Q: What does PET-MAD-S 1.6 (machine-learned potential) give for MgZnSi2N4 [Pc]?
A: The cell volume V is 167.2 Å³ and the number of atoms in the cell is 16.

Task: estimate the DFT-PBEsol result for Ce2O2Te [P-3m1].
Answer: cell volume V 101.2 Å³, number of atoms in the cell 5 and volume per atom 20.23 Å³